C20H24N4O6 in P-1 was studied in r2SCAN+rVV10 shifted to the HSE06 gap, where its principal refractive index at 589 nm (axis inclined 39° to c) equals 1.55, its refractive index at 589 nm in a direction 41° from the b axis equals 1.76 and its principal refractive index at 589 nm (axis inclined 51° to c) equals 1.85.
Within r2SCAN+rVV10 shifted to the HSE06 gap, trigonal Na₂Pd(OH)₆ in P-3, no. 147 is found to have an ordinary refractive index at 589 nm of 1.88 and a RI at 589 nm (along c) of 1.93.
In2USnCl8 in P-1 was studied in r2SCAN+rVV10 shifted to the HSE06 gap, where its refractive index at 589 nm for light polarized at 32° to a equals 2.01, its principal refractive index at 589 nm (axis inclined 36° to c) equals 2.11 and its refractive index at 589 nm in a direction 47° from the b axis equals 2.12.
orthorhombic TaAsO₄ in Pnna, no. 52 was studied in r2SCAN shifted to the HSE06 gap, where its RI at 589 nm (along a) equals 2.33, its nb(589 nm) equals 2.13 and its RI at 589 nm (along c) equals 2.17.
orthorhombic RbKSbF₅ in Cmcm, no. 63 was studied in r2SCAN+rVV10 shifted to the HSE06 gap, where its RI at 589 nm (along a) equals 1.61, its nb(589 nm) equals 1.55 and its RI at 589 nm (along c) equals 1.61.
rhombohedral CdMn₃Br₈ in R-3m, no. 166 was studied in r2SCAN+U+rVV10 shifted to the HSE06 gap, where its ordinary refractive index at 589 nm equals 2.02 and its RI at 589 nm (along c) equals 1.97.
Within r2SCAN shifted to the HSE06 gap, monoclinic KAmHfZrO₆ in Cm, no. 8 is found to have a refractive index at 589 nm for light polarized at 62° to a of 1.97, a nb(589 nm) of 1.98 and a principal refractive index at 589 nm (axis inclined 27° to c) of 2.03.
monoclinic Y₂Ti₄O₁₁ in C2/c, no. 15 was studied in r2SCAN shifted to the HSE06 gap, where its refractive index nearly perpendicular to (100) at a wavelength of 589 nm equals 2.15, its nb(589 nm) equals 2.22 and its principal refractive index at 589 nm (axis inclined 6° to c) equals 2.23.
RbCoInCl6 in C2 was studied in r2SCAN+U+rVV10 shifted to the HSE06 gap, where its RI at 589 nm (along c) equals 1.71, its RI at 589 nm (along a) equals 1.73 and its nb(589 nm) equals 1.74.
monoclinic K₃SnSe₃ in P2₁/c, no. 14 was studied in r2SCAN+rVV10 shifted to the HSE06 gap, where its nb(589 nm) equals 2.30, its principal refractive index at 589 nm (axis inclined 10° to c) equals 2.30 and its refractive index at 589 nm for light polarized at 36° to a equals 2.35.
Within r2SCAN+U shifted to the HSE06 gap, CaFeGe2O6 in C2/c is found to have a principal refractive index at 589 nm (axis inclined 20° to c) of 1.87, a nb(589 nm) of 1.88 and a refractive index at 589 nm for light polarized at 34° to a of 1.94.
orthorhombic Sr₃ScAs₃ in Pnma, no. 62 was studied in r2SCAN+rVV10 shifted to the HSE06 gap, where its RI at 589 nm (along a) equals 3.59, its nb(589 nm) equals 3.39 and its RI at 589 nm (along c) equals 3.62.